DFT results

We ran PBEsol on FePd2Cu in P4/mmm and found that its ΔEf is -0.08 eV per atom.

We ran r2SCAN on antiperovskite Ca₃PN in Pnma and found that its ΔEf is -1.25 eV per atom.

We ran r2SCANh on SrLaBiTe in P4/mmm and found that its ΔEf is -1.70 eV per atom.

We ran r2SCAN+U on Li₄PbCoO₆ in C2 and found that its ΔEf is -1.64 eV per atom.

When Nb₂Ru₃In₂ in R3̄m is calculated with r2SCAN, the ΔEf is -0.28 eV per atom.

We ran r2SCAN on Ti₂NiIrCu₂Ga₂ in P4̄m2 and found that its ΔEf is -0.49 eV per atom.

When Cd₅SnS₅Te in P3m1 is calculated with LDA (remark: doubtful: it includes the strain energy of another functional's geometry), the ΔEf is -0.46 eV per atom.

We ran r2SCAN on TiCoNiZn in F-43m and found that its ΔEf is -0.37 eV per atom.

We ran r2SCAN on La6Ge2Se3S in C2 and found that its ΔEf is -1.95 eV per atom.

When Ba₂NdMoO₆ in C2/m is calculated with r2SCAN+U, the ΔEf is -2.99 eV per atom.

When NiGa₃₅N₃₆ in P3m1 is calculated with r2SCAN, the ΔEf is -0.61 eV per atom.

We ran PET-OMat-S (machine-learned potential) on Ga₂Sb₄N₃P₃ in P3m1 (remark: doubtful: it includes the strain energy of another functional's geometry) and found that its ΔEf is 0.25 eV per atom.

We ran vdW-DF3-opt2 on Ba₂SrS₃ in Immm (remark: doubtful: it includes the strain energy of another functional's geometry) and found that its ΔEf is -2.30 eV per atom.

When Na₂Y₂B₂TeO₁₀ in P2₁/c is calculated with r2SCAN, the ΔEf is -2.65 eV per atom.

When AgBiSF2 in Cmcm is calculated with r2SCAN, the ΔEf is -1.45 eV per atom.

We ran r2SCAN on Zr₂TaFe₈Al in R3m and found that its ΔEf is -0.17 eV per atom.

We ran r2SCAN+rVV10 on Rb3AcO3 in Imma and found that its ΔEf is -2.03 eV per atom.

When InAl₂As₂Sb in P3m1 is calculated with MS2, the ΔEf is -0.34 eV per atom.

When BaLa₇Mg₅Nb₃O₂₄ in P1 is calculated with r2SCAN, the ΔEf is -3.38 eV per atom.

When Ti₄CO₂N in P4/mmm (2 + 2 superlattice) is calculated with SevenNet-0 (machine-learned potential), the ΔEf is -1.89 eV per atom.

When ordered ZrS₀.₅Se₁.₅ in Cm is calculated with r2SCAN+D3(BJ), the ΔEf is -1.31 eV per atom.

We ran r2SCAN on V₂TcFe in Fm3̄m and found that its ΔEf is -0.22 eV per atom.

We ran r2SCAN on Ti₃Rh₄Si in Pmma and found that its ΔEf is -0.83 eV per atom.

We ran SevenNet-l3i5 (machine-learned potential) on BaSr2CaS4 in Cmmm and found that its ΔEf is -2.12 eV per atom.